First-principles data

Na2MnI2Cl2 (C2/m) by r2SCAN+U+rVV10 → ΔH_f -1.52 eV/atom
RaHgF4 (C2/c) by DFT-r2SCAN → computed smallest valence-to-conduction band separation at the same k-point 3.11 eV, computed energy gap including spin-orbit interaction 2.96 eV
Zn(0001)–Li2O(110) interface by r2SCAN+rVV10 → vertical distance across the interface 2.41 angstrom
Ca6TaO8 (Fm-3m) by DFT-r2SCAN → net magnetization 0.02 μB/atom
MnFe2PdNi2 (Pmmm) by DFT-PBEsol (remark: not the ground state) → mass density 9.271 g/cc, ⟨d_NN⟩ 2.459 angstrom, lattice parameter along the a axis 2.558 angstrom, unit-cell parameter b 3.579 angstrom, cell parameter along the c axis 7.639 angstrom, mean distance d_avg of the 12 nearest atoms from the Pd site 2.594 angstrom
rock-salt HfN (Fm-3m) by DFT-r2SCAN → λ 0.953, mean free path of electrons at room temperature 4.364 nm
TiWN (I41md) by DFT (LDA) → mean density of states in a window of roughly ±0.2 eV centred on E_F 0.543 states/eV per atom
Tl4Ca3F10 (I4/mmm) by DFT-HSE06 → computed energy gap 5.25 eV
orthorhombic yttrium cobaltite, N_O, crystallographic site 8d, x/a = 0.2, y/b = 0.55, z/c = 0.69 by DFT-HSE06 → (0/-) charge transition level above the VBM 2.15 eV, (0/-) charge transition level below the CBM 1.02 eV
Fe2NiGa (F-43m), (100) surface, ending in half a plane of FeGa over FeNi by DFT-r2SCAN → specific surface energy 2.34 J/m²
Gd2V2O7 (Fd-3m) by r2SCAN+U → energy above hull (E_hull) 61 meV per atom, mass density 6.84 g/cc
NaAgS (Cmme) by PBEsol+D3(BJ) (remark: doubtful: it relaxed to a cell whose proportions differ from the given one's by over 8%) → electron effective mass 0.35 m_e
Mg2CuZn2 (Pmmn) by DFT-r2SCAN → imaginary part of the interband dielectric function at 0.5 eV 93, imaginary part of the interband dielectric function at 0.75 eV 58, imaginary part of the interband dielectric function at 1 eV 41, imaginary part of the interband dielectric function at 1.25 eV 26, imaginary part of the interband dielectric function at 1.5 eV 33, imaginary part of the interband dielectric function at 2 eV 28
Ca2CoNi3 (C2/m), +3.6% uniaxial strain along [010] by DFT-HSE06 → net magnetization 0.08 μB/atom
KCdSbCl6 (P312) by r2SCAN+rVV10 shifted to the HSE06 gap → n(E ⊥ c) at 589 nm 1.96, n (E ∥ c, λ = 589 nm) 1.93
Y2Pd2Si3 (Cmcm) by DFT-r2SCAN → CIE 1976 lightness 75, CIE 1976 a* coordinate 0.00, b* value 3, chroma C* 3
Ca4NiO6 (R-3c), Ni on Ca's site, site 6a at 0 0 0.25 by r2SCAN with HSE06 band edges (remark: further charges may be stable) → Franck–Condon shift for hole capture at charge 0 0.73 eV, mean phonon energy of the q → q + 1 hole-capture transition with q = 0 40 meV, emission bandwidth at room temperature for hole capture by a center of charge 0 0.50 eV
Ga2TeSe2 (I41md) by r2SCAN+rVV10 shifted to the HSE06 gap → n(E ⊥ c) at 589 nm 2.79, n (E ∥ c, λ = 589 nm) 2.77
niobium gallium carbide MAX phase (P63/mmc) by DFT-r2SCAN → phonon contribution to the Helmholtz free energy (T = 50 K) 53 meV per atom, phonon contribution to the Helmholtz free energy (T = 100 K) 51 meV per atom, phonon contribution to the Helmholtz free energy (T = 200 K) 39 meV per atom, phonon contribution to the Helmholtz free energy (T = 298 K) 18 meV per atom, phonon contribution to the Helmholtz free energy (T = 600 K) -86 meV per atom, phonon contribution to the Helmholtz free energy (T = 1000 K) -280 meV per atom
Na2LuMoO4(PO4) (Ibca), Na vacancy, in the growth that favours it most by r2SCAN with HSE06 band edges → ΔH_f (E_F = E_VBM + E_g/2) 0.59 eV
amorphous Ge25Sb14Se55Te6 by r2SCAN+rVV10 (remark: a learned potential made the glass) → ρ 4.77 g/cc
C10H12N4O2SZn (P-1) by r2SCAN+rVV10 → 2p orbital population per N atom (occupied states) 3.6, nitrogen 2p band centre (filled states only, valence band top at zero) -4.87 eV, 1s orbital population per H atom (occupied states) 0.6, hydrogen 1s band centre (filled states only, valence band top at zero) -6.12 eV, 3p orbital population per S atom (occupied states) 4.5, sulfur 3p band centre (filled states only, valence band top at zero) -1.68 eV
Y3Ag3ZrTe8 (R-3m) by r2SCAN+rVV10 shifted to the HSE06 gap → static index of refraction (electronic only) 3.18, ε_inf 10.1, optical constant n at 589 nm 3.78, long-wavelength birefringence 0.162, refractive-index anisotropy at 589 nm 0.145, threshold energy for direct absorption of 1 per micrometer 1.36 eV
BaMn(SO4)2 (R-3) by r2SCAN+U → net magnetization 0.42 μB/atom